Simulation summary

## MoGa₂As₄ (space group P6̄m2, #187)
DFT-LDA results
crystallographic density D_x: 6.18 g cm⁻³
total DOS at the Fermi energy: 0.07 per eV per atom

## NaBrO₃ (space group P2₁3, #198), electrons
HSE06+SOC results
maximum PF/τ at 300 K: 16 ×10¹⁰ W/(m K² s)
maximum PF/τ at 600 K: 17 ×10¹⁰ W/(m K² s)
maximum PF/τ at 900 K: 18 ×10¹⁰ W/(m K² s)